DFT results

Compound & Space group & Method & Plasma frequency ωp [eV] & rms Fermi velocity ⟨v_F²⟩^(1/2) [×10⁵ m/s] & Product of electrical resistivity ρ and carrier mean free path λ [×10⁻¹⁶ Ω m²] & Smallest principal plasma frequency [eV] & Maximum Drude plasma frequency [eV] & ρλ product along the best axis [×10⁻¹⁶ Ω m²] \\
\hline
Ba2Ga2As2P & C2/m & r²SCAN+rVV10 & 3.03 & 7.98 & 46.5 & 0.80 & 5.02 & 17.9 \\